| Formula | Symmetry | Theory | Energy separation ΔE to the next valence band [eV] |
|---|---|---|---|
| C9H12INO3 | P21 | r²SCAN+rVV10 | 0.03 |